Simulation summary

r²SCAN, on the structure from HSE06 run on rhombohedral NaPS3 (R-3, rhombohedral) finished: r2SCAN electronic dielectric constant ε∞ = 6.91